Simulation summary

Calculations on Ag₂InScSe₃S (P1) with DFT-r2SCAN yield a lowest ω_opt(Γ) (< 0 if imaginary) of 23.82 cm⁻¹, an average electronic part of the relative permittivity of 6.641 and a directionally averaged long-wavelength refractive index of 2.577.